Calculated properties

monoclinic Ni5O8 (#12) was studied in PET-OMat-S (machine-learned potential) (remark: not the ground state), where its unit cell volume equals 254.6 Å³ and its number of atoms in the cell equals 26.